KLi6BiO6 in R-3m, electrons by r2SCAN with spin–orbit coupling => Seebeck coefficient at 600 K (doping 1e+18 per cm³) -509 μV/K, Seebeck coefficient at 600 K (doping 1e+19 per cm³) -313 μV/K, Seebeck coefficient at 600 K (doping 1e+20 per cm³) -136 μV/K, Seebeck coefficient at 600 K (doping 1e+21 per cm³) -36 μV/K
cubic MnNiCuAl in F-43m, No. 216 by r2SCAN with spin–orbit coupling => orbital moments (spins along a, Mn) 0.008 μB, orbital moments (spins along a, Ni) 0.024 μB, orbital moments (spins along a, Cu) 0.005 μB
cubic Ti2NbGa in Fm-3m, No. 225 by GGA-PBEsol => lowest optical phonon at the zone centre (negative if imaginary) 170.3 cm⁻¹, electron-phonon coupling constant λ 0.463, electrons' mean free path at 300 K 3.783 nm
tetragonal CaRhGe3 in I4mm, No. 107 by r²SCAN => resistivity times mean free path along worst axis 21.9 ×10⁻¹⁶ Ω m²
monoclinic Cu2ZrTeSeS in C2/m, No. 12 by r²SCAN => nearest neighbours (Cu–S) 2.29 Å, nearest neighbours (Cu–Se) 2.46 Å, nearest neighbours (Zr–S) 2.53 Å, nearest neighbours (Cu–Te) 2.55 Å
Sr2V2O7 in C2/m, Sr vacancy by r2SCAN with HSE06 band edges => zero phonon line (electron capture at charge -1) 3.28 eV, relaxation energy (electron capture at charge -1) 0.86 eV, mean phonon energy (electron capture at charge -1) 75 meV, lower bound on the Huang Rhys factor (electron capture at charge -1) 11.4, classical barrier to nonradiative capture (electron capture at charge -1) 1.71 eV, emission peak if radiative (electron capture at charge -1) 2.42 eV
amorphous P10Te64Se26 by r2SCAN+rVV10 (remark: a learned potential made the glass; this method failed its lab check; its conductivities tend to be low) => Allen-Feldman thermal conductivity (600 K) 0.136 W/(m K)
rhombohedral CaMg2Pd2As2 in R-3m, No. 166 by r²SCAN => quadrupole coupling size (Mg) 4.55 MHz, highest NQR line (Mg) 1.37 MHz, field gradient Vzz (As) -1.76 ×10²¹ V/m², field gradient's asymmetry (As) 0.00, quadrupole coupling size (As) 13.2 MHz, highest NQR line (As) 6.62 MHz
Ru3Ir in Pmm2 by r²SCAN => mean Bader basin volume (Ru) 13.2 Å³, mean Bader basin volume (Ir) 15.1 Å³
Sr2GaSn in Amm2 by r²SCAN (remark: doubtful) => phonon-limited resistivity at 300 K 63.1 μΩ cm
trigonal Li2Pt2Sn in P-3m1, No. 164 by r2SCAN+rVV10, from the Fermi surface => mean plasma frequency 6.44 eV
rhombohedral NaLi2AlF6 in R3, No. 146 by r²SCAN => hole mass (in the ab plane) 39 m_e, hole mass (along c) 21 m_e